- InGaS3 (Cmc21): LDA (remark: doubtful: it includes the strain energy of another functional's geometry) formation energy -0.7 eV atom⁻¹
- Zn3MnTe4 (P-43m, #215): r2SCAN+rVV10 formation energy -0.5 eV atom⁻¹
- V3Ni (Pm-3n): HSE06 (remark: doubtful: it includes the strain energy of another functional's geometry) formation energy -0.1 eV atom⁻¹
- Mg3Pd4In2 (P-3m1, #164): BEEF-vdW formation energy -0.6 eV atom⁻¹
- Ba6RhPd2 (Pnnm, #58): r2SCAN formation energy -0.4 eV atom⁻¹
- Sc6SnSe4 (Cmcm, #63): r2SCAN formation energy -1.5 eV atom⁻¹
- ThTc2SiC (Cmcm, #63): r2SCAN formation energy -0.6 eV atom⁻¹
- Sc5AsP4 (I4/m, #87): r2SCAN formation energy -1.7 eV atom⁻¹
- Mg4TaVAs6 (Cm, #8): LDA (remark: doubtful: it includes the strain energy of another functional's geometry) formation energy -0.2 eV atom⁻¹
- pentaniobium trisilicide (I4/mcm, #140): vdW-DF3-opt2 formation energy -0.7 eV atom⁻¹; vs measured: formation enthalpy -451.87 kJ/mol (298 K)
- Cs4Hg3Cl10 (I4/mmm, #139): r2SCAN+rVV10 formation energy -1.6 eV atom⁻¹
- BiInS2 (C2/c, #15): r2SCAN+rVV10 formation energy -0.5 eV atom⁻¹
- MoRh8 (I4/mmm): AM05 (remark: doubtful: it includes the strain energy of another functional's geometry) formation energy -0.1 eV atom⁻¹
- Y4MnSn8 (Pmm2, #25): r2SCAN formation energy -0.6 eV atom⁻¹
- ZrPdAl2 (Cmcm, #63): AM05 formation energy -0.7 eV atom⁻¹
- Mn4NO (I41md): PBEsol (remark: not the ground state; doubtful) formation energy -0.4 eV atom⁻¹
- NaCl-type lithium iodide: PBEsol formation energy -1.2 eV atom⁻¹; vs measured: formation enthalpy -270.08 kJ/mol (single crystal, 298.15 K, solution calorimetry)
- TlGeTaO5 (Pnma, #62): r2SCAN formation energy -2.2 eV atom⁻¹
- Ti4GeN3 (P6_3/mmc, #194): r2SCAN formation energy -1.6 eV atom⁻¹
- Pr2(CN2)NBr (Cmmm, #65): HSE06 formation energy -1.3 eV atom⁻¹
- Cs6RbSiAs7S15 (P1, #1): r2SCAN+rVV10 formation energy -0.8 eV atom⁻¹
- ScPtGa (Pnma, #62): r2SCAN formation energy -1.2 eV atom⁻¹
- RaSr3Br8 (I4/mmm, #139): r2SCAN+rVV10 formation energy -2.4 eV atom⁻¹
- Ag5SbS4 (Cmc21): HSEsol formation energy -0.2 eV atom⁻¹